Computed values

We ran DFT (PBEsol) on AlCuPd₂ [Cmmm, #65] and found that its density of states within about 0.2 eV of the Fermi energy is 0.276 states/eV per atom, its Fermi velocity averaged over the Fermi surface is 7.807 10⁵ m/s, its VRH shear modulus G is 63.95 GPa, its E_Hill is 171.6 GPa, its direction-averaged Drude plasma frequency is 5.951 eV and its ρ_0λ averaged over transport directions is 11.64 10⁻¹⁶ Ω m². When Rh₂Ta [Immm, #71] (in the unit cell of TaPd₂) is calculated with hybrid DFT (HSE06), the density of states within about 0.2 eV of the Fermi energy is 0.608 states/eV per atom and the Fermi velocity averaged over the Fermi surface is 4.549 10⁵ m/s. We ran DFT (r2SCAN) on TaTi₃Si₂ [Cmmm, #65] and found that its density of states within about 0.2 eV of the Fermi energy is 0.739 states/eV per atom, its direction-averaged Drude plasma frequency is 3.447 eV and its ρ_0λ averaged over transport directions is 13.44 10⁻¹⁶ Ω m². We ran DFT (r2SCAN) on RhCaGe₃ [I4mm, #107] and found that its density of states within about 0.2 eV of the Fermi energy is 0.337 states/eV per atom, its direction-averaged Drude plasma frequency is 4.349 eV, its ω_p (basal plane) is 4.035 eV, its bare c-axis plasma frequency ω_p,c is 4.917 eV, its ρ_0λ averaged over transport directions is 17.77 10⁻¹⁶ Ω m² and its (ρλ)_ab is 20.93 10⁻¹⁶ Ω m². When SrTiPt2Al [I-4m2] is calculated with DFT (r2SCAN), the density of states within about 0.2 eV of the Fermi energy is 0.959 states/eV per atom, the direction-averaged Drude plasma frequency is 3.013 eV, the ω_p (basal plane) is 3.390 eV, the bare c-axis plasma frequency ω_p,c is 2.060 eV, the ρ_0λ averaged over transport directions is 16.02 10⁻¹⁶ Ω m² and the (ρλ)_ab is 12.64 10⁻¹⁶ Ω m². When AlTi₂C MAX phase ([11̄00] axis strained uniaxially by -3%) is calculated with DFT (r2SCAN), the density of states within about 0.2 eV of the Fermi energy is 0.339 states/eV per atom, the strain energy per atom is 12.48 meV atom⁻¹ and the uniaxial stress σ (positive in tension) is -9.690 GPa. We ran DFT (PBEsol) on a (001)-oriented Sn₄Cu₂Ni surface [C2/m, #12] (10.3 Å thin film) and found that its density of states within about 0.2 eV of the Fermi energy is 0.402 states/eV per atom. We ran DFT (r2SCAN) on La2MnCuSi4 [Amm2] and found that its density of states within about 0.2 eV of the Fermi energy is 0.382 states/eV per atom, its spin polarization near E_F is -34.39 % and its largest on-site spin moment is 3.177 μ_B. We ran DFT-LDA on Sn₄MgSe₅ [R3̄m, #166] (ε_biax = +1% in the (0001) plane) and found that its density of states within about 0.2 eV of the Fermi energy is 0.020 states/eV per atom, its strain energy per atom is 1.334 meV atom⁻¹ and its avg. in-plane stress (+ = tension) is 0.883 GPa. When NbTiSe₂Te₂ [P3m1, #156] (in the unit cell of HfNbSe₂Te₂) is calculated with BEEF-vdW, the density of states within about 0.2 eV of the Fermi energy is 0.653 states/eV per atom. We ran DFT (PBEsol) on Cu5Sn [R32] (+1.5% shear strain between [1-100] and [0001]) and found that its density of states within about 0.2 eV of the Fermi energy is 0.280 states/eV per atom, its strain energy per atom is 0.465 meV atom⁻¹ and its τ_shear is 0.776 GPa. When HgCdTe₂ [P4/mmm, #123] is calculated with HSE03, the density of states within about 0.2 eV of the Fermi energy is 0.401 states/eV per atom and the Fermi velocity averaged over the Fermi surface is 6.779 10⁵ m/s. We ran HISS on the (110) surface of Ca2AgIn [Fm-3m] (5.3 Å film) (remark: doubtful) and found that its density of states within about 0.2 eV of the Fermi energy is 0.319 states/eV per atom. We ran DFT (r2SCAN) on B2 RuV (ε_biax = -1.5% in the (110) plane) and found that its density of states within about 0.2 eV of the Fermi energy is 1.495 states/eV per atom, its Fermi velocity averaged over the Fermi surface is 3.194 10⁵ m/s, its strain energy per atom is 7.274 meV atom⁻¹ and its avg. in-plane stress (+ = tension) is -5.907 GPa. We ran DFT (r2SCAN) on Hf₄ON [Cmmm, #65] (in the unit cell of Hf₄CN) and found that its density of states within about 0.2 eV of the Fermi energy is 0.376 states/eV per atom, its direction-averaged Drude plasma frequency is 3.623 eV and its ρ_0λ averaged over transport directions is 18.28 10⁻¹⁶ Ω m². When UAgSi [P63/mmc] is calculated with hybrid DFT (HSE06), the density of states within about 0.2 eV of the Fermi energy is 0.450 states/eV per atom, the spin polarization near E_F is 38.61 % and the largest on-site spin moment is 2.376 μ_B. When Nb2GaSb3 [P-4m2] is calculated with HISS, the density of states within about 0.2 eV of the Fermi energy is 0.200 states/eV per atom, the VRH shear modulus G is 97.53 GPa, the E_Hill is 236.1 GPa, the stiffness matrix element C11 is 241.9 GPa, the stiffness matrix element C12 is 84.57 GPa and the stiffness matrix element C13 is 62.96 GPa. When Ta2V2C3 [R3m] is calculated with DFT (PBEsol), the density of states within about 0.2 eV of the Fermi energy is 0.529 states/eV per atom, the VRH shear modulus G is 114.8 GPa, the E_Hill is 302.9 GPa, the stiffness matrix element C11 is 506.5 GPa, the stiffness matrix element C12 is 174.9 GPa and the stiffness matrix element C13 is 168.7 GPa. We ran SCAN+rVV10 on Ni5Co2Sn [I4/mmm] (remark: doubtful: the run may have ended in a false, metastable or unconverged electronic or spin state) and found that its density of states within about 0.2 eV of the Fermi energy is 0.798 states/eV per atom, its spin polarization near E_F is -56.49 % and its largest on-site spin moment is 2.014 μ_B. When a (101̄0)-oriented Al₄NiRh₂Ir surface [R3̄m, #166] (4.8 Å thin film) is calculated with HISS, the density of states within about 0.2 eV of the Fermi energy is 0.329 states/eV per atom. We ran DFT (PBEsol) on Cu₂LuLaO₅ [Cm, #8] ([010] axis strained uniaxially by +3.6%) and found that its density of states within about 0.2 eV of the Fermi energy is 0.275 states/eV per atom, its strain energy per atom is 7.601 meV atom⁻¹ and its uniaxial stress σ (positive in tension) is 5.027 GPa. We ran DFT (r2SCAN) on dimanganese phosphide (Mn₂P) [I4/mcm, #140] (shear strain of +2.4% between the [001] and [110] directions) and found that its density of states within about 0.2 eV of the Fermi energy is 1.058 states/eV per atom, its strain energy per atom is 2.101 meV atom⁻¹ and its τ_shear is 2.640 GPa. We ran DFT (PBEsol) on Ru4PdSi5 [P4/mmm] and found that its density of states within about 0.2 eV of the Fermi energy is 0.207 states/eV per atom, its VRH shear modulus G is 99.05 GPa, its E_Hill is 262.6 GPa, its stiffness matrix element C11 is 459.5 GPa, its stiffness matrix element C12 is 142.2 GPa and its stiffness matrix element C13 is 175.3 GPa. We ran DFT-LDA on Fe5Al [C2/m] (spins ferromagnetic) and found that its density of states within about 0.2 eV of the Fermi energy is 0.903 states/eV per atom, its spin polarization near E_F is 27.68 % and its largest on-site spin moment is 2.026 μ_B. When BiHgNa₂ [Cmcm, #63] is calculated with HISS (remark: doubtful), the density of states within about 0.2 eV of the Fermi energy is 0.240 states/eV per atom. We ran DFT (PBEsol) on a film, in (010) orientation, of Zn₂AuPd₆ (approximately 11 Å in thickness, {001}-oriented in the parent tetragonal frame, nickel in place of the outermost palladium) and found that its density of states within about 0.2 eV of the Fermi energy is 1.219 states/eV per atom, its spin polarization near E_F is -54.12 % and its largest on-site spin moment is 0.465 μ_B. We ran DFT-LDA on Ge3Si3C2 [Pmm2] and found that its density of states within about 0.2 eV of the Fermi energy is 0.075 states/eV per atom. When Pd3Cd [P63/mmc] is calculated with LDA+SOC, the density of states within about 0.2 eV of the Fermi energy is 1.028 states/eV per atom. When Pt₆CrMo [P4/mmm, #123] is calculated with DFT-LDA, the density of states within about 0.2 eV of the Fermi energy is 0.967 states/eV per atom, the spin polarization near E_F is 41.38 % and the largest on-site spin moment is 2.980 μ_B. We ran DFT (PBEsol) on VTiN [P3m1, #156] and found that its density of states within about 0.2 eV of the Fermi energy is 0.421 states/eV per atom, its Fermi velocity averaged over the Fermi surface is 2.175 10⁵ m/s, its VRH shear modulus G is 125.4 GPa, its E_Hill is 317.6 GPa, its stiffness matrix element C11 is 443.8 GPa and its stiffness matrix element C12 is 125.0 GPa. When SnHfSe₃Te [P3m1, #156] is calculated with HSE06+D3(BJ), the density of states within about 0.2 eV of the Fermi energy is 0.068 states/eV per atom. When Ta6Mo [I4/mmm] (at 6 GPa) is calculated with revTPSS, the density of states within about 0.2 eV of the Fermi energy is 1.149 states/eV per atom.